Computed values

orthorhombic Cr2TcRu3Ge2 in Pmmm by PBEsol -> cell volume 209.4 Å³, number of atoms in the cell 16